First-principles data

Compound, Functional, Remark, Result
tetragonal ZnP2(001) on a cubic BaS(100) substrate, r2SCAN+rVV10, -, work of separation (WoS) 0.476 J/m^2; shortest nearest-neighbor distance across the interface 2.39 Å; interface dipole 1.36 eV
fcc Pt(100) on a half-Heusler YNiSb(100) substrate, r2SCAN+rVV10, this method failed a lab check: work of separation, work of separation (WoS) 3.75 J/m^2
"Im-3m Cr(110) on P63mc CdS(10-10), fit 3", r2SCAN+rVV10, this method failed a lab check: work of separation, work of separation (WoS) 1.91 J/m^2
hexagonal TaSi2(10-11) on a fcc Cu(100) substrate, r2SCAN+rVV10, -, work of separation (WoS) 3.22 J/m^2; shortest nearest-neighbor distance across the interface 2.26 Å; ΔΦ (TaSi2 relative to Cu) -0.00707 eV
cubic K2O(111) on a cubic K2PdCl6(111) substrate, r2SCAN+rVV10, -, work of separation (WoS) 0.687 J/m^2; shortest nearest-neighbor distance across the interface 2.96 Å; interface dipole -3.77 eV
cubic CdTe(110) on a γ-AgI(110) substrate, r2SCAN+rVV10, -, interfacial separation energy per unit area 0.55 J/m^2; distance between the closest film and substrate atoms 2.71 Å; interface dipole -0.42 eV
cubic GaP(110) on a rhombohedral Ga2O3(01-12) substrate, r2SCAN+rVV10, -, work of separation (WoS) 0.87 J/m^2; shortest nearest-neighbor distance across the interface 1.67 Å; interface dipole 0.73 eV
P42/mnm CrO2(100) on Fm-3m NdTe(100), r2SCAN+rVV10, -, work of separation (WoS) 3.19 J/m^2; shortest nearest-neighbor distance across the interface 2.09 Å; ΔΦ (CrO2 relative to NdTe) 3.32 eV
tetragonal Sn(101) on an orthorhombic P(010) substrate, r2SCAN+rVV10, this method failed a lab check: work of separation, work of separation (WoS) 0.51 J/m^2
α-CdP2(100) on a monoclinic Ta2O5(110) substrate, r2SCAN+rVV10, -, work of separation (WoS) 0.56 J/m^2; shortest nearest-neighbor distance across the interface 2.20 Å; interface dipole 0.18 eV
tetragonal TaO2(100) on an orthorhombic Ca2SnO4(010) substrate, r2SCAN+rVV10, this method failed a lab check: work of separation, work of separation (WoS) 1.75 J/m^2
P-3m1 TiS2(0001) on Pm-3m SrZrO3(100), r2SCAN+rVV10, -, work of separation (WoS) 0.542 J/m^2; shortest nearest-neighbor distance across the interface 2.88 Å; interface dipole 0.723 eV
monoclinic ZrSe3(001) on a cubic ZnS(110) substrate, r2SCAN+rVV10, -, work of separation (WoS) 0.341 J/m^2; shortest nearest-neighbor distance across the interface 3.02 Å; interface dipole -0.704 eV
Al3Sc(111)/rutile-structured IrO2(110) interface, r2SCAN+rVV10, this method failed its lab check, interfacial cleavage energy 4.16 J/m^2; adhesion work (no more than twice the surface energy of the metal) 3.00 J/m^2; Young's contact angle 0 degrees
"cubic TiC(100) on a hexagonal VB2(10-11) substrate, fit 2", r2SCAN+rVV10, -, work of separation (WoS) 2.56 J/m^2; shortest nearest-neighbor distance across the interface 1.58 Å; ΔΦ (TiC relative to VB2) -0.137 eV
F-43m HoAuSn(110) on I-42d CuGaSe2(110), r2SCAN+rVV10, -, work of separation (WoS) 1.35 J/m^2; shortest nearest-neighbor distance across the interface 2.45 Å; interface dipole -0.725 eV
tetragonal ZrO2(001) on a tetragonal BaCu2O2(001) substrate, r2SCAN+rVV10, -, work of separation (WoS) 0.72 J/m^2; shortest nearest-neighbor distance across the interface 1.82 Å; interface dipole 0.16 eV
hexagonal GaN(11-20) on a c-BN(110) substrate, r2SCAN+rVV10, -, work of separation (WoS) 0.742 J/m^2; shortest nearest-neighbor distance across the interface 1.56 Å; interface dipole -0.647 eV
P63/mmc Hf(0001) on P63/mmc LaSeF(0001), r2SCAN+rVV10, this method failed a lab check: work of separation, work of separation (WoS) 1.87 J/m^2
C2/m CoGe(001) on Fm-3m CaF2(111), r2SCAN+rVV10, this method failed a lab check: work of separation, work of separation (WoS) 0.80 J/m^2
cubic C(100) on an orthorhombic AlGaN2(110) [wurtzite (10-10)] substrate, r2SCAN+rVV10, -, work of separation (WoS) 3.48 J/m^2; shortest nearest-neighbor distance across the interface 1.52 Å; interface dipole 1.45 eV
trigonal Si3N4(10-10) on a tetragonal BaTiO3(110) substrate, r2SCAN+rVV10, -, work of separation (WoS) 2.90 J/m^2; shortest nearest-neighbor distance across the interface 1.66 Å; interface dipole 4.70 eV
CuAu(101)/zircon-structured YVO4(110) interface, r2SCAN+rVV10, this method failed a lab check: a work of adhesion's change between two substrates, interfacial cleavage energy 0.570 J/m^2; adhesion work (no more than twice the surface energy of the metal) 0.569 J/m^2; Young's contact angle 127 degrees
"Fm-3m Pt(111) on P3121 GaAsO4(0001), fit 2", r2SCAN+rVV10, this method failed a lab check: work of separation, work of separation (WoS) 1.28 J/m^2
marcasite-type CuSe2(010) on a tetragonal RbAgO(101) substrate, r2SCAN+rVV10, this method failed a lab check: work of separation, work of separation (WoS) 0.378 J/m^2
rhombohedral SnSb2Te4(0001) on a cubic AlP(110) substrate, r2SCAN+rVV10, -, work of separation (WoS) 0.33 J/m^2; shortest nearest-neighbor distance across the interface 2.89 Å; interface dipole -0.62 eV
"hexagonal Mg(10-10) on a monoclinic TaAs2(10-1) substrate, fit 4", r2SCAN+rVV10, -, work of separation (WoS) 1.45 J/m^2; shortest nearest-neighbor distance across the interface 2.47 Å; ΔΦ (Mg relative to TaAs2) -1.40 eV
Sc(0001)/lithium niobate-structured LiNbO3(11−20) interface, r2SCAN+rVV10, this method failed its lab check, interfacial cleavage energy 3.08 J/m^2; adhesion work (no more than twice the surface energy of the metal) 3.00 J/m^2; Young's contact angle 0 degrees
"fcc Th(111) on a hexagonal AlN(0001)B substrate, fit 2", r2SCAN+rVV10, this method failed a lab check: work of separation, work of separation (WoS) 3.20 J/m^2
Pd(111)/Ta-terminated TaN(10−11) (tungsten carbide type) interface, r2SCAN+rVV10, this method failed its lab check, interfacial cleavage energy 5.04 J/m^2; adhesion work (no more than twice the surface energy of the metal) 3.78 J/m^2; Young's contact angle 0 degrees
Cmcm TiSi2(001) on P63/mmc TiSe(10-10), r2SCAN+rVV10, -, work of separation (WoS) 1.81 J/m^2; shortest nearest-neighbor distance across the interface 2.39 Å; ΔΦ (TiSi2 relative to TiSe) 0.571 eV
Pmmm KAuO2(010) on Pnnm FeSe2(101), r2SCAN+rVV10, -, work of separation (WoS) 0.29 J/m^2; shortest nearest-neighbor distance across the interface 3.35 Å; interface dipole -1.52 eV